- NpTaO5 (C2/c): r2SCAN+U convex hull distance ΔE_hull 20 meV per atom, crystal density 8.47 g/cc
- RbOsH2Br8 (P-1): r2SCAN+rVV10 convex hull distance ΔE_hull 8 meV per atom, E_coh per atom 2.70 eV/atom, crystal density 4.67 g/cc, heat of formation with spin-orbit effects included -0.541 eV/atom